Sr3Zr2O7 (I4/mmm)
functional: r2SCAN
bulk-to-shear modulus ratio: 1.75
longitudinal acoustic velocity: 6.92 km s⁻¹
sound velocity vT (shear mode): 3.94 km s⁻¹
average sound velocity: 4.38 km s⁻¹
TD: 529 K
lower limit of lattice thermal conductivity: 1.4 W m-1 K-1

TmCo2Si2 (I4/mmm)
functional: r2SCAN
remark: metallic, and in good metals electrons carry most of the heat
bulk-to-shear modulus ratio: 1.49
longitudinal acoustic velocity: 6.22 km s⁻¹
sound velocity vT (shear mode): 3.70 km s⁻¹
average sound velocity: 4.10 km s⁻¹
TD: 505 K
lower limit of lattice thermal conductivity: 1.3 W m-1 K-1

K2MnO4 (Pnma)
functional: r²SCAN+U
bulk-to-shear modulus ratio: 2.24
longitudinal acoustic velocity: 4.16 km s⁻¹
sound velocity vT (shear mode): 2.20 km s⁻¹
average sound velocity: 2.46 km s⁻¹
TD: 289 K
lower limit of lattice thermal conductivity: 0.74 W m-1 K-1

Al3AuNb2 (#194)
functional: r2SCAN
remark: metallic, and in good metals electrons carry most of the heat
bulk-to-shear modulus ratio: 1.57
longitudinal acoustic velocity: 6.18 km s⁻¹
sound velocity vT (shear mode): 3.63 km s⁻¹
average sound velocity: 4.02 km s⁻¹
TD: 475 K
lower limit of lattice thermal conductivity: 1.2 W m-1 K-1

InO6RbSe2 (#62)
functional: r2SCAN
bulk-to-shear modulus ratio: 1.73
longitudinal acoustic velocity: 3.79 km s⁻¹
sound velocity vT (shear mode): 2.16 km s⁻¹
average sound velocity: 2.40 km s⁻¹
TD: 277 K
lower limit of lattice thermal conductivity: 0.68 W m-1 K-1

CuF2O (#12)
functional: r²SCAN+rVV10
bulk-to-shear modulus ratio: 2.12
longitudinal acoustic velocity: 3.49 km s⁻¹
sound velocity vT (shear mode): 1.88 km s⁻¹
average sound velocity: 2.10 km s⁻¹
TD: 269 K
lower limit of lattice thermal conductivity: 0.75 W m-1 K-1

CaY2Mg2 (Cmcm)
functional: r2SCAN
remark: metallic, and in good metals electrons carry most of the heat
bulk-to-shear modulus ratio: 1.95
longitudinal acoustic velocity: 4.51 km s⁻¹
sound velocity vT (shear mode): 2.49 km s⁻¹
average sound velocity: 2.78 km s⁻¹
TD: 266 K
lower limit of lattice thermal conductivity: 0.55 W m-1 K-1

InNiSe3Ti (#11)
functional: r2SCAN
bulk-to-shear modulus ratio: 1.76
longitudinal acoustic velocity: 3.33 km s⁻¹
sound velocity vT (shear mode): 1.89 km s⁻¹
average sound velocity: 2.10 km s⁻¹
TD: 224 K
lower limit of lattice thermal conductivity: 0.51 W m-1 K-1

BaIr (#194)
functional: r2SCAN
remark: metallic, and in good metals electrons carry most of the heat
bulk-to-shear modulus ratio: 2.99
longitudinal acoustic velocity: 3.18 km s⁻¹
sound velocity vT (shear mode): 1.53 km s⁻¹
average sound velocity: 1.72 km s⁻¹
TD: 164 K
lower limit of lattice thermal conductivity: 0.36 W m-1 K-1

MoSiTi (#62)
functional: r2SCAN
remark: metallic, and in good metals electrons carry most of the heat
bulk-to-shear modulus ratio: 1.80
longitudinal acoustic velocity: 7.35 km s⁻¹
sound velocity vT (shear mode): 4.15 km s⁻¹
average sound velocity: 4.61 km s⁻¹
TD: 555 K
lower limit of lattice thermal conductivity: 1.4 W m-1 K-1

MnRu6Ti5 (#71)
functional: r2SCAN
remark: metallic, and in good metals electrons carry most of the heat
bulk-to-shear modulus ratio: 2.03
longitudinal acoustic velocity: 6.50 km s⁻¹
sound velocity vT (shear mode): 3.54 km s⁻¹
average sound velocity: 3.95 km s⁻¹
TD: 485 K
lower limit of lattice thermal conductivity: 1.3 W m-1 K-1

fresnoite-type Ba2O8Si2V
functional: r²SCAN+U
bulk-to-shear modulus ratio: 2.03
longitudinal acoustic velocity: 5.77 km s⁻¹
sound velocity vT (shear mode): 3.14 km s⁻¹
average sound velocity: 3.50 km s⁻¹
TD: 427 K
lower limit of lattice thermal conductivity: 1.1 W m-1 K-1

AuB2Pt2 (#139)
functional: r2SCAN
remark: metallic, and in good metals electrons carry most of the heat
bulk-to-shear modulus ratio: 2.88
longitudinal acoustic velocity: 4.18 km s⁻¹
sound velocity vT (shear mode): 2.04 km s⁻¹
average sound velocity: 2.29 km s⁻¹
TD: 291 K
lower limit of lattice thermal conductivity: 0.84 W m-1 K-1

CaMgSe4Sr2 (#10)
functional: r²SCAN+rVV10
bulk-to-shear modulus ratio: 1.61
longitudinal acoustic velocity: 4.71 km s⁻¹
sound velocity vT (shear mode): 2.74 km s⁻¹
average sound velocity: 3.04 km s⁻¹
TD: 304 K
lower limit of lattice thermal conductivity: 0.64 W m-1 K-1

NaO4V2 (#59)
functional: r²SCAN+U
bulk-to-shear modulus ratio: 2.02
longitudinal acoustic velocity: 6.16 km s⁻¹
sound velocity vT (shear mode): 3.36 km s⁻¹
average sound velocity: 3.75 km s⁻¹
TD: 489 K
lower limit of lattice thermal conductivity: 1.4 W m-1 K-1

La3Y4S8 (C2/m)
functional: r2SCAN
remark: metallic, and in good metals electrons carry most of the heat
bulk-to-shear modulus ratio: 1.73
longitudinal acoustic velocity: 5.45 km s⁻¹
sound velocity vT (shear mode): 3.11 km s⁻¹
average sound velocity: 3.46 km s⁻¹
TD: 354 K
lower limit of lattice thermal conductivity: 0.77 W m-1 K-1

CCa2Fe2P2 (#12)
functional: r2SCAN
remark: metallic, and in good metals electrons carry most of the heat
bulk-to-shear modulus ratio: 1.36
longitudinal acoustic velocity: 6.06 km s⁻¹
sound velocity vT (shear mode): 3.69 km s⁻¹
average sound velocity: 4.08 km s⁻¹
TD: 481 K
lower limit of lattice thermal conductivity: 1.2 W m-1 K-1

Ti2TaGe2 (P4/mbm)
functional: r2SCAN
remark: metallic, and in good metals electrons carry most of the heat
bulk-to-shear modulus ratio: 1.67
longitudinal acoustic velocity: 5.79 km s⁻¹
sound velocity vT (shear mode): 3.34 km s⁻¹
average sound velocity: 3.71 km s⁻¹
TD: 438 K
lower limit of lattice thermal conductivity: 1.1 W m-1 K-1

FeInPd6 (#123)
functional: r2SCAN
remark: metallic, and in good metals electrons carry most of the heat
bulk-to-shear modulus ratio: 3.29
longitudinal acoustic velocity: 4.66 km s⁻¹
sound velocity vT (shear mode): 2.17 km s⁻¹
average sound velocity: 2.44 km s⁻¹
TD: 294 K
lower limit of lattice thermal conductivity: 0.82 W m-1 K-1

In2S3 (#11)
functional: r2SCAN
bulk-to-shear modulus ratio: 2.83
longitudinal acoustic velocity: 3.15 km s⁻¹
sound velocity vT (shear mode): 1.55 km s⁻¹
average sound velocity: 1.74 km s⁻¹
TD: 176 K
lower limit of lattice thermal conductivity: 0.40 W m-1 K-1

SrMg2Ni2 (I4/mmm)
functional: r2SCAN
remark: metallic, and in good metals electrons carry most of the heat
bulk-to-shear modulus ratio: 2.04
longitudinal acoustic velocity: 4.72 km s⁻¹
sound velocity vT (shear mode): 2.57 km s⁻¹
average sound velocity: 2.87 km s⁻¹
TD: 313 K
lower limit of lattice thermal conductivity: 0.74 W m-1 K-1

ScAl2F9 (P-3m1)
functional: r2SCAN
bulk-to-shear modulus ratio: 1.90
longitudinal acoustic velocity: 8.50 km s⁻¹
sound velocity vT (shear mode): 4.73 km s⁻¹
average sound velocity: 5.27 km s⁻¹
TD: 666 K
lower limit of lattice thermal conductivity: 1.8 W m-1 K-1

MgPtSn2 (#63)
functional: r2SCAN
remark: metallic, and in good metals electrons carry most of the heat
bulk-to-shear modulus ratio: 5.21
longitudinal acoustic velocity: 3.53 km s⁻¹
sound velocity vT (shear mode): 1.38 km s⁻¹
average sound velocity: 1.57 km s⁻¹
TD: 168 K
lower limit of lattice thermal conductivity: 0.45 W m-1 K-1

Mn8Nb3Zr (#8)
functional: r2SCAN
remark: metallic, and in good metals electrons carry most of the heat
bulk-to-shear modulus ratio: 1.10
longitudinal acoustic velocity: 5.43 km s⁻¹
sound velocity vT (shear mode): 3.48 km s⁻¹
average sound velocity: 3.82 km s⁻¹
TD: 460 K
lower limit of lattice thermal conductivity: 1.1 W m-1 K-1

La6P5Se (#12)
functional: r²SCAN+rVV10
remark: metallic, and in good metals electrons carry most of the heat
bulk-to-shear modulus ratio: 1.65
longitudinal acoustic velocity: 5.16 km s⁻¹
sound velocity vT (shear mode): 2.99 km s⁻¹
average sound velocity: 3.32 km s⁻¹
TD: 326 K
lower limit of lattice thermal conductivity: 0.68 W m-1 K-1

Na2CoS2 (Ibam)
functional: r2SCAN
bulk-to-shear modulus ratio: 2.29
longitudinal acoustic velocity: 4.61 km s⁻¹
sound velocity vT (shear mode): 2.42 km s⁻¹
average sound velocity: 2.71 km s⁻¹
TD: 296 K
lower limit of lattice thermal conductivity: 0.71 W m-1 K-1

Ge2La6PS3 (#12)
functional: r²SCAN+rVV10
remark: metallic, and in good metals electrons carry most of the heat
bulk-to-shear modulus ratio: 1.68
longitudinal acoustic velocity: 4.84 km s⁻¹
sound velocity vT (shear mode): 2.79 km s⁻¹
average sound velocity: 3.09 km s⁻¹
TD: 304 K
lower limit of lattice thermal conductivity: 0.63 W m-1 K-1

Cu2RuSc4 (#166)
functional: r2SCAN
remark: metallic, and in good metals electrons carry most of the heat
bulk-to-shear modulus ratio: 2.03
longitudinal acoustic velocity: 5.17 km s⁻¹
sound velocity vT (shear mode): 2.82 km s⁻¹
average sound velocity: 3.14 km s⁻¹
TD: 353 K
lower limit of lattice thermal conductivity: 0.85 W m-1 K-1

Pd6SnSb (P4/mmm)
functional: r2SCAN
remark: metallic, and in good metals electrons carry most of the heat
bulk-to-shear modulus ratio: 3.05
longitudinal acoustic velocity: 4.54 km s⁻¹
sound velocity vT (shear mode): 2.17 km s⁻¹
average sound velocity: 2.44 km s⁻¹
TD: 287 K
lower limit of lattice thermal conductivity: 0.77 W m-1 K-1

In2MgP2 (#194)
functional: r2SCAN
remark: metallic, and in good metals electrons carry most of the heat
bulk-to-shear modulus ratio: 1.80
longitudinal acoustic velocity: 4.89 km s⁻¹
sound velocity vT (shear mode): 2.77 km s⁻¹
average sound velocity: 3.08 km s⁻¹
TD: 323 K
lower limit of lattice thermal conductivity: 0.72 W m-1 K-1

FeIr6Ti (#123)
functional: r2SCAN
remark: metallic, and in good metals electrons carry most of the heat
bulk-to-shear modulus ratio: 1.81
longitudinal acoustic velocity: 5.43 km s⁻¹
sound velocity vT (shear mode): 3.06 km s⁻¹
average sound velocity: 3.40 km s⁻¹
TD: 420 K
lower limit of lattice thermal conductivity: 1.1 W m-1 K-1

Te3Tm2 (#70)
functional: r²SCAN+rVV10
bulk-to-shear modulus ratio: 1.48
longitudinal acoustic velocity: 3.18 km s⁻¹
sound velocity vT (shear mode): 1.90 km s⁻¹
average sound velocity: 2.10 km s⁻¹
TD: 195 K
lower limit of lattice thermal conductivity: 0.38 W m-1 K-1